Calculated properties

r²SCAN gives hexagonal SrY4Si3O13 [P63] (remark: has imaginary modes; without LO-TO splitting) a highest optical phonon frequency at Γ of 1030 1/cm.

HSE06+D3(BJ) predicts that tetragonal Zr2SiAsTe2 [P-4m2] (remark: without LO-TO splitting) has a highest optical phonon frequency at Γ of 361 1/cm.